Calculated properties

Formula & Symmetry & Method & ΔE to next VB (same spin) [eV] \\
\hline
CaMo2O4 & Fd-3m & r2SCAN+U & 0.00 \\